Compound, Space group, Method, Result
NaLiSc2Hf4O12, Pm, r2SCAN, unit cell volume (20 atoms) 233.0 Å³
Mg2NF, R-3m, BLYP, "unit cell volume (hexagonal axes, 12 atoms) 141.9 Å³"
Na2Te, Fm-3m, PBEsol, unit cell volume 379.1 Å³; number of atoms in the cell 12
LuHfNbO6, P312, r2SCAN, unit-cell volume (Z = 1) 115.0 Å³